Computed values

Calculations on MgZn (Cmcm) with DFT-r2SCAN yield an elastic constant C44 of 54.5 GPa, an elastic constant C55 of 32.2 GPa and an elastic constant C66 of 18.3 GPa.
With r²SCAN+rVV10 and r²SCAN, we obtain for Ag2BeSiTe4 (No. 82) an elastic constant C16 of -0.2 GPa.